[measured] Fe (polycrystal, soft, 293 K): bulk modulus = 169.7 GPa
[measured] LiF (Fm-3m, NaCl type): bulk modulus = 66 GPa
[measured] Al2O3 (adiabatic, isotropic average from single-crystal moduli, 1300 K): bulk modulus = 232.6 GPa
[measured] Pt60Ni15P25 (amorphous, derived from measured elastic constants, 298 K): bulk modulus = 202 GPa